* C4H8BNaO4 (C2/c): r²SCAN+rVV10 and r²SCAN electron Fröhlich coupling constant 3.72, electron polaron stabilization energy 167 meV, hole Fröhlich coupling constant 5.40, hole polaron binding energy 247 meV, mean LO phonon frequency ωLO 43 meV
* SrZn2P2 (strontium zinc phosphide) (P-3m1, trigonal): r²SCAN electron Fröhlich coupling constant 0.616, electron polaron stabilization energy 23 meV, conduction-band polaron mass 0.39 m_e, hole Fröhlich coupling constant 0.536, hole polaron binding energy 20 meV, polaron-renormalised hole mass 0.40 m_e